DFT results

1. Hf<sub>2</sub>Mn<sub>3</sub>Ir (R-3m, rhombohedral), spins 120° order: AM05 density of states within about 0.2 eV of the Fermi level 1.177 states/eV per atom, largest spin moment on one atom 1.175 μB
2. W2Ru (Cmmm): DFT-PBEsol density of states within about 0.2 eV of the Fermi level 0.785 states/eV per atom, Drude plasma energy (mean over directions) 4.417 eV, resistivity times mean free path, ρλ (mean over directions) 10.79 10⁻¹⁶ Ω m²
3. moly disulfide (P6<sub>3</sub>mc, hexagonal): r²SCAN+rVV10 density of states within about 0.2 eV of the Fermi level 0.380 states/eV per atom
4. Sc<sub>2</sub>RuPt (P4/mmm, tetragonal): DFT-HSE06 density of states within about 0.2 eV of the Fermi level 0.186 states/eV per atom
5. PbHgSe<sub>2</sub> (Amm2, orthorhombic): DFT (LDA) density of states within about 0.2 eV of the Fermi level 0.365 states/eV per atom, mean Fermi velocity 3.902 10⁵ m/s
6. VFe<sub>4</sub> (I4/mmm, tetragonal): DFT-r2SCAN (remark: doubtful) density of states within about 0.2 eV of the Fermi level 0.503 states/eV per atom, spin polarisation near the Fermi level -12.05 %, largest spin moment on one atom 2.761 μB
7. Sc4Sb3S (Cmmm), on the lattice of Sc4As3S: AM05+SOC density of states within about 0.2 eV of the Fermi level 0.326 states/eV per atom
8. Cr2CdC (R3m): r²SCAN+rVV10 density of states within about 0.2 eV of the Fermi level 0.575 states/eV per atom, mean Fermi velocity 2.509 10⁵ m/s, spin polarisation near the Fermi level 0.83 %, largest spin moment on one atom 1.711 μB
9. Rh<sub>3</sub>Al (Pmmn, orthorhombic): DFT-r2SCAN density of states within about 0.2 eV of the Fermi level 0.804 states/eV per atom
10. Pd5Zn3 (Cmmm), -1.5% biaxial strain in the (010) plane: OFR2 density of states within about 0.2 eV of the Fermi level 0.341 states/eV per atom
11. LaMn<sub>2</sub>Ga<sub>2</sub> (I4/mmm, tetragonal): revTPSS (remark: not the ground state) density of states within about 0.2 eV of the Fermi level 0.854 states/eV per atom, spin polarisation near the Fermi level -9.82 %, largest spin moment on one atom 3.681 μB
12. Ni<sub>3</sub>Ga (I4/mmm, tetragonal), +1.5% uniaxial strain along [110], other dimensions held: DFT-HSE06 density of states within about 0.2 eV of the Fermi level 0.470 states/eV per atom, mean Fermi velocity 4.588 10⁵ m/s, energy relative to the unstrained cell 2.061 meV/atom, uniaxial stress, positive in tension 3.859 GPa
13. MgTiNi<sub>4</sub> (F-43m, cubic): DFT-HSE06 density of states within about 0.2 eV of the Fermi level 0.494 states/eV per atom
14. InSb<sub>2</sub>Se (R3m, rhombohedral), isolated sheet, 3 layers: r²SCAN+D3(BJ) density of states within about 0.2 eV of the Fermi level 0.371 states/eV per atom
15. Ta3Cu5 (P4/mmm), +2.4% biaxial strain in the (001) plane: DFT-HSE06 density of states within about 0.2 eV of the Fermi level 0.678 states/eV per atom
16. SbPSe (Immm, orthorhombic): DFT-HSE06 density of states within about 0.2 eV of the Fermi level 0.574 states/eV per atom